Simulation summary

With r²SCAN+rVV10, we obtain for LiPN2 (space group #122) a cell volume V of 147.7 Å³, a number of atoms in the cell of 16 and a volume per atom of 9.230 Å³.